We ran r2SCAN+rVV10 on Cs2KAg2Br7 (I4/mmm, No. 139) and found that its electron occupation of the 4p subshell per bromine atom is 5.6 and its Br 4p-band center vs. E_F (occupied states) is -1.95 eV.
When TlPbMnCl5 (C2/c, No. 15) is calculated with r2SCAN+U+rVV10, the ΔE to next VB (same spin) is 0.08 eV.
When Ca5Pd2Au2 (Cmce, No. 64) is calculated with r2SCAN meta-GGA, the optical reflectivity R at 450 nm is 42 %, the optical reflectivity R at 550 nm is 57 %, the optical reflectivity R at 633 nm is 62 % and the optical reflectivity R at 650 nm is 61 %.
We ran SevenNet-l3i5 (machine-learned potential) on Cs2AgPBr6 (Fm-3m, No. 225) and found that its lowest optical phonon frequency at Γ (imaginary shown as negative) is 31.24 cm⁻¹.
When P substituting for N (next to 2 Ge and 2 Si) in SnGe2Si3N8 (Imm2) (1 in 16) is calculated with r2SCAN meta-GGA, the cell length a is 5.851 Å, the cell parameter along the b axis is 5.841 Å, the cell parameter along the c axis is 8.295 Å, the mean dopant-site bond length (CN = 4) is 2.185 Å and the per-atom volume change ΔV/V_0 is 5.253 %.
When AgC4PN4F2 (Pbcm) is calculated with r2SCAN meta-GGA, the energy offset between the first and second valence bands is 0.00 eV.
When the (120) surface of Cu2MnGeS4 (Pmn21) (ending in CuS over MnS and S) is calculated with r2SCAN meta-GGA, the vertical relaxation of surface copper (negative towards the centre of the slab) is -0.55 Å and the vertical relaxation of surface sulfur (negative towards the centre of the slab) is 0.00 Å.
We ran r2SCAN meta-GGA on BaSrAu (P2/m, No. 10) (remark: doubtful) and found that its ΔE_mix vs. P-3m1 Ba2Au and P-3m1 Sr2Au is 4.084 meV/atom.
When Rb6Ba4Cu12Se13 (Im-3) is calculated with r2SCAN+rVV10 shifted to the HSE06 gap, the zero-frequency electronic refractive index is 2.45, the electronic contribution to the dielectric constant is 5.99, the optical constant n at 589 nm is 2.70, the direct optical absorption onset E_onset at 1 μm⁻¹ is 1.80 eV, the calculated energy difference ΔE (absorption onset minus band gap) is 0.02 eV and the direct optical absorption onset E_onset at 10 μm⁻¹ is 2.73 eV.
When Fm-3m LiBr(100) on an I4mm BaSrTi2O6(110) [perovskite (100)] substrate is calculated with r2SCAN+rVV10, the work of separation per unit area is 0.942 J m-2, the shortest distance across the interface is 2.10 Å and the interface dipole Δ is 0.521 eV.
We ran r2SCAN meta-GGA on a (0 0 1)-oriented surface of ZrNbCo2 (P2_1/m, No. 11) (terminated by Zr over Co) and found that its surface formation energy is 2.20 J m-2.
When ZrTiSe4 (P2/m) is calculated with r2SCAN+D4, the interlayer sliding barrier is 2.31 meV/Å^2 and the interlayer slip barrier (harder-to-shear interface if there are two) is 2.31 meV/Å^2.
When Cd5Te4S (R3m) is calculated with r2SCAN and r2SCAN+rVV10 (remark: signs depend on the cell's orientation), the r33 (ionic) is -0.21 pm/V, the r22 (ionic) is -0.68 pm/V, the r13 (ionic) is -0.58 pm/V and the r51 (ionic) is -0.50 pm/V.
When SnPb3S2SeTe (I4mm, No. 107) is calculated with PET-MAD-S 1.6 (machine-learned potential), the lowest optical phonon frequency at Γ (imaginary shown as negative) is -134.1 cm⁻¹.
When La4Ag2Au3 (C2/m, No. 12) is calculated with r2SCAN meta-GGA, the width of the energy range where the principal components of Re ε differ in sign is 0.00 eV and the average imaginary part of the interband relative permittivity (800–2500 nm) is 47.
We ran r2SCAN meta-GGA on Na2SrInF8 (Pmmm, No. 47) and found that its shortest In–F distance is 2.11 Å, its shortest F–F distance is 2.31 Å, its shortest Na–F distance is 2.35 Å and its shortest Sr–F distance is 2.44 Å.
We ran r2SCAN+U on Ca2CrVO6 (P2_1/c, No. 14) and found that its ΔE to next VB (same spin) is 0.20 eV.
When ScCoRuP2 (I-4m2, No. 119) is calculated with r2SCAN meta-GGA, the ε_2^inter(3 eV) is 12 and the ε_2^inter(5 eV) is 8.8.
When orthorhombic BaBr2 (Pnma) is calculated with r2SCAN+rVV10, the energy above the convex hull is 0.0 meV/atom, the cohesive energy is 4.29 eV/atom and the density is 4.90 g/cc. As measured, BaBr2 (Pnma) has a cohesive energy of 4.04 eV per atom (heats of formation) and a density of 4.781 g/cm³ (orthorhombic, 298 K).
When TiRuTe (F-43m, No. 216) is calculated with r2SCAN meta-GGA (remark: signs depend on the cell's orientation), the electronic part of the linear electro-optic coefficient r41 is 0.43 pm/V.
We ran r2SCAN meta-GGA on Mo3Cr3B4 (Amm2, No. 38) and found that its average Bader volume per Mo atom is 12.6 Å³, its average Bader volume per Cr atom is 9.6 Å³ and its average Bader volume per B atom is 8.9 Å³.
When chalcopyrite MgGeSb2 is calculated with r2SCAN+rVV10, the specific heat c_v at 298 K is 0.276 kJ/(kg K).
We ran r2SCAN meta-GGA on LaPdSi (P-6m2, No. 187) (uniaxial strain ε = +1.2% along [1-100]) and found that its electronic density of states near the Fermi level (within about 0.2 eV) is 0.705 states/eV per atom, its average Fermi velocity is 4.032 10⁵ m/s, its strain energy per atom is 0.905 meV/atom and its uniaxial stress (tension positive) is 0.993 GPa.
We ran r2SCAN meta-GGA on MnFeCoAl (F-43m, No. 216) and found that its electron occupation of the 3d subshell per manganese atom is 5.7, its Mn 3d-band center vs. E_F (occupied states) is -2.93 eV, its electron occupation of the 3d subshell per iron atom is 6.9, its Fe 3d-band center vs. E_F (occupied states) is -2.37 eV, its electron occupation of the 3d subshell per cobalt atom is 7.9 and its Co 3d-band center vs. E_F (occupied states) is -2.34 eV.
We ran r2SCAN+rVV10 on MnTiS4 (P2/m, No. 10) and found that its C46 is 4.7 GPa.
When Ti3TeCl7 (P3m1) is calculated with r2SCAN+U+rVV10, the opposite-spin valence band edge below the VBM is 0.79 eV and the spin splitting between the conduction band edges is 0.50 eV.
We ran HSE06 + spin-orbit coupling on conduction electrons in AgCuIn2Sn2S8 (Imm2, No. 44) and found that its absolute Seebeck coefficient S(T = 900 K) at doping level N = 1e+18 cm⁻³ is -508 μV K⁻¹, its absolute Seebeck coefficient S(T = 900 K) at doping level N = 1e+19 cm⁻³ is -318 μV K⁻¹ and its absolute Seebeck coefficient S(T = 900 K) at doping level N = 1e+20 cm⁻³ is -171 μV K⁻¹.
We ran r2SCAN meta-GGA on a (1 1 0)-oriented surface of Nb6SbTe (Pm-3, No. 200) (terminated by half a plane of SbTe over 2 Nb) and found that its tensile surface stress τ averaged over in-plane directions is 2.6 N/m.
We ran r2SCAN+U on Mg2VF6 (P4_2/mnm, No. 136) and found that its electron DOS effective mass is 0.34 m_0, its N_C (300 K) is 5e+18 cm⁻³, its energy separation to the next conduction band of the same spin is 1.08 eV, its opposite-spin CB edge relative to the overall CB minimum is 0.29 eV, its m_h* is 39 m_0 and its m_dh* is 12 m_0.
When Sr4Co6WO16 (Fmm2, No. 42) is calculated with PBE+U, the V/N is 17.4 Å3/atom.
When BaGaTeO6 (P-31c, No. 163) is calculated with r2SCAN meta-GGA, the C11 is 170 GPa, the C12 is 94.6 GPa, the C13 is 56.9 GPa, the C33 is 101 GPa, the C44 is 29.9 GPa and the C15 is 15.8 GPa.
When YV5Co3 (P-3m1) is calculated with r2SCAN meta-GGA, the V/N is 13.8 Å3/atom.